compound & space group & method & implicit (volume expansion) part of the temperature derivative of the energy gap at room temperature [meV/K] & band gap shift due to zero-point lattice expansion [meV] & band gap shift at room temperature due to zero-point and thermal lattice expansion [meV] \\
\hline
cubic iridium triantimonide & Im$\bar{3}$ & r²SCAN & -0.09 & -11 & -29 \\